Calculated properties

Q: What does DFT-PBE give for SrCo6B4 in P6/mmm, #191?
A: The magnetic moment per atom is 0.09 μB/atom.

Task: estimate the hybrid DFT (HSE06) result for Ba2VO4 in I4/mmm, #139.
Answer: magnetic moment per atom 0.00 μB/atom